Simulation summary

| Crystal | Space group | Functional | Remark | Result |
|---|---|---|---|---|
| SrNiSn3 | I4mm | DFT (r2SCAN) | - | unit cell volume (10 atoms) 245.4 Å³ |
| AgHg2GaTe4 | I-42m | DFT (LDA) | - | unit cell volume (16 atoms) 505.5 Å³ |
| HgHfF6 | R-3 | DFT (r2SCAN) | doubtful: it relaxed to a cell whose proportions differ from the given one's by over 8% | unit cell volume (hexagonal axes, 24 atoms) 390.2 Å³ |
| K3Bi5O12 | Pm | DFT (r2SCAN) | - | unit cell volume (Z = 1) 306.6 Å³; volume per atom 15.33 Å³ |
| Sn2Te5 | C2/m | DFT (r2SCAN) | - | unit cell volume 516.0 Å³; number of atoms in the cell 14; volume per atom 36.86 Å³ |
| Co4Ga3Ge | R-3m | hybrid DFT (HSE06) | doubtful | unit cell volume (hexagonal axes) 283.6 Å³; number of atoms in the cell 24 |
| ThIr3B2 | P6/mmm | DFT (r2SCAN) | - | unit cell volume (6 atoms) 83.58 Å³ |
| Cs2SnBrCl3I2 | Aem2 | PET-OMat-S (machine-learned potential) | - | unit cell volume 1482 Å³; number of atoms in the cell 36; volume per atom 41.16 Å³ |
| Pd2Ni2PtSi3 | Pm | PET-OMat-S (machine-learned potential) | - | unit cell volume (8 atoms) 111.8 Å³ |
| Zn2GeO4 | I-42d | DFT (r2SCAN) | - | unit cell volume (28 atoms) 337.1 Å³; volume per atom 12.04 Å³ |
| Li3In3CrCl8 | C2/m | r2SCAN+U | - | unit cell volume (30 atoms) 724.8 Å³ |
| Hg3Zn2Te5 | Cm | Stillinger-Weber (force field) | - | unit cell volume (20 atoms) 629.0 Å³ |
| MoGeB | Cmcm | r2SCAN+rVV10 | - | unit cell volume 141.4 Å³; number of formula units Z 4 |
| Cu2CdTiSe4 | I-42m | DFT (r2SCAN) | - | unit cell volume 373.2 Å³; number of formula units Z 2 |
| VCu2 | Cmcm | DFT (r2SCAN) | - | unit cell volume (Z = 4) 145.1 Å³ |
| Sr2PuNbO6 | C2/m | DFT (r2SCAN) | - | unit cell volume (Z = 2) 293.8 Å³ |
| YRhF6 | R-3 | DFT (r2SCAN) | - | unit cell volume (hexagonal axes, Z = 3) 351.6 Å³; volume per atom 14.65 Å³ |
| Zr2Co2Cu | C2/c | DFT (r2SCAN) | - | unit cell volume (Z = 4) 305.5 Å³ |
| PbSi3Ge4 | Pm | DFT-PBEsol | - | unit cell volume (Z = 1) 187.8 Å³ |
| Cu2CdSiS4 | I-42m | DFT-PBEsol | - | unit cell volume (16 atoms) 298.3 Å³ |
| ZnMnCr4S8 | F-43m | DFT (r2SCAN) | - | unit cell volume 1014 Å³; number of atoms in the cell 56 |
| Ga4As3Sb | R3m | DFT-PBEsol | - | unit cell volume (hexagonal axes) 579.2 Å³; number of formula units Z 3 |
| stannite Cu2CdSnSe4 | I-42m | PET-MAD-S 1.6 (machine-learned potential) | - | unit cell volume (Z = 2) 393.6 Å³ |
| Tutton's salt Cs2Mg(SO4)2·6H2O | - | r2SCAN+U+rVV10 | - | unit cell volume (62 atoms) 703.7 Å³; volume per atom 11.35 Å³ |